Calculated properties

| compound | space group | system | theory | result | measured |
|---|---|---|---|---|---|
| Mg2Sn2As3P | C2 | (001) surface, ending in half a plane of As over Mg | r2SCAN+rVV10 | outward shift δz of outer As atoms with respect to mid-slab -0.33 Å | - |
| LiCoAs | P4/nmm | - | r2SCAN | principal EFG component V_zz at the Li site -0.06 ×10²¹ V/m²; asymmetry parameter η of the Li EFG tensor 0.07; magnitude of C_Q(Li) 0.062 MHz; highest-frequency Li NQR line 0.031 MHz; principal EFG component V_zz at the Co site 0.99 ×10²¹ V/m²; asymmetry parameter η of the Co EFG tensor 0.64 | - |
| AlB2-type TaB₂ | - | - | rSCAN | computed bandgap 0.0 eV | band gap = 0 eV (metallic, no gap) |
| Na₃Mn₄F₁₂ | Im-3 | - | r2SCAN+U | magnitude of C_Q(Mn) 9.75 MHz; highest-frequency Mn NQR line 2.92 MHz; principal EFG component V_zz at the F site 7.88 ×10²¹ V/m²; asymmetry parameter η of the F EFG tensor 0.19 | - |